Simulation summary

Q: What does PBEsol give for ZrAg2Ga in Fm-3m?
A: The E_form is -0.16 eV per atom.

Task: estimate the HSE06 result for cubic Pt6CuSb in Fm-3m.
Answer: E_form -0.28 eV per atom

Task: estimate the r2SCAN result for trigonal Hf6CO in P-31c.
Answer: E_form -0.99 eV per atom

Task: estimate the r²SCAN-L result for orthorhombic TiMnIrNi in Pmmm (remark: not the ground state; doubtful: it includes the strain energy of another functional's geometry).
Answer: E_form -0.53 eV per atom

Q: What does r²SCAN+U give for tetragonal Li2MgPuO4 in I-4m2?
A: The E_form is -2.78 eV per atom.

Task: estimate the r²SCAN+SOC result for orthorhombic Pb3CdSeTe3 in Amm2.
Answer: E_form -0.44 eV per atom

Q: What does r2SCAN give for orthorhombic ScFeAl in Amm2?
A: The E_form is -0.37 eV per atom.

Q: What does MACE-MPA-0 (machine-learned potential) give for orthorhombic MnPd6In in Cmmm?
A: The E_form is -0.35 eV per atom.